[r2SCAN-L] ZrNi4Ga (F-43m), neutral Zr-on-Ni antisite, 24-atom cell: DOS within ~0.4 eV of EF = 0.726 states/eV per atom
[GGA-PBEsol] Ga4MgP4S (R3m, no. 160): lowest zone-center optical phonon frequency (negative if imaginary) = 45.18 cm-1
[r2SCAN+U] AgCrO2 (P2/c, no. 13), at 300 K: median phonon mean free path for heat conduction = 51 nm, v_median of heat-carrying phonons = 4.0 km s⁻¹, median heat-carrier lifetime = 13 ps
[r²SCAN] Cu3ZnCr8Se16 (R3m), at 300 K: median phonon mean free path for heat conduction = 98 nm, v_median of heat-carrying phonons = 2.3 km s⁻¹, median heat-carrier lifetime = 33 ps
[r²SCAN] Pd5Cu2Au5 (C2/m): elastic constant C46 = -0.4 GPa
[HSE06] CsF5RbSb (Amm2, no. 38): calculated energy gap = 6.1 eV
[PET-MAD-S 1.6+D3(BJ) (machine-learned potential)] WMoSSe2Te (P3m1), -2% biaxial strain in the (0001) plane: atomic volume = 20 Å^3/atom
[r²SCAN] As2Mo (C2/m, no. 12): ρ = 8.02 g/cm^3, energy relative to competing phases = -18 meV per atom, cohesive energy = 4.06 eV/atom, density of states at the Fermi level = 0.32 per eV per atom
[HSE06] CoMoTi3V3 (R3, no. 146) (remark: doubtful: it includes the strain energy of another functional's geometry): energy relative to the R-3 ordering = 24.94 meV per atom
[r²SCAN] IrNiRh2 (P4mm, no. 99), 193Ir Mössbauer spectrum: Ir Mössbauer shift δ (w.r.t. Ir metal) = 0.59 mm/s
[r2SCAN+U+rVV10] (NH4)2MoF6 (P-3m1): me* = 11.00 m_0
[r²SCAN] orthorhombic LaScO3 (Pnma), -0.8% biaxial strain in the (001) plane: total (electronic + ionic) dielectric constant = 29; vs experiment: unstrained LaScO3 (Pnma): static permittivity = 30 (298 K)
[r²SCAN] BaAg4Al6 (P-6m2): bulk modulus = 78 GPa
[r²SCAN] B6TaTi2 (P6/mmm, no. 191): electron-phonon resistivity at 300 K = 5 μΩ·cm
[r²SCAN] Na2O4Te (Pbcn, no. 60), at 300 K: median phonon mean free path for heat conduction = 2.9 nm, v_median of heat-carrying phonons = 2.3 km s⁻¹, median heat-carrier lifetime = 1.2 ps
[HSE06+D3(BJ)] Si4H11NO2Te (Pmn21) (remark: doubtful: it includes the strain energy of another functional's geometry): formation enthalpy = 0.0 eV/atom